Computed values

Formula; Method; Interface energy per unit area [J/m^2]
interface between TaPd₃ and ZnO(0001̄); DFT-r2SCAN; -0.50
interface between Ga and InAs(001); DFT-r2SCAN; 0.36
YSe on β-Ga2O3(001); DFT-r2SCAN; -2.82
interface between ZrSi₂ and GaSb(001); DFT-r2SCAN; 0.53
interface between Au and Ge(001); DFT-r2SCAN; 0.479
interface between W₂B and InGaAs₂(001); DFT-r2SCAN; 2.10
interface between ScRh and AlN(0001̄); DFT-r2SCAN; 2.16
interface between Rh₂Si and β-Ga₂O₃(100); DFT-r2SCAN; 1.88
interface between Cr₃Si and c-BN(110); DFT-r2SCAN; 4.28
interface between Ag and AlAs(110); DFT-r2SCAN; 1.00
interface between NiGe and AlSb(001); DFT-r2SCAN; 0.83
Ca5Ag3 on O-terminated diamond(001); DFT-r2SCAN; -4.90
interface between Nb₆C₅ and Ge(001); DFT-r2SCAN; 1.04
interface between ScSi and AlSb(110); DFT-r2SCAN; 0.74
interface between MgIr₂ and GaP(110); DFT-r2SCAN; 0.59
interface between TaS₂ and 6H-SiC(0001̄); DFT-r2SCAN; 1.58
interface between TiSb₂ and GaN(0001); DFT-r2SCAN; 1.10
interface between Hf₃Ge₂ and Si(001); DFT-r2SCAN; 0.58
interface between ScPd₂Ga and 6H-SiC(0001̄); DFT-r2SCAN; 1.40
interface between SrVO₃ and β-Ga₂O₃(100); DFT-r2SCAN; 0.34
interface between Zn and SiGe(110); DFT-r2SCAN; 0.839
Pt3Sn on Si(111); DFT-r2SCAN; -1.43
Ti2Ga3 on β-Ga2O3(100); DFT-r2SCAN; -0.56
Pd on BAs(110); DFT-r2SCAN; -0.542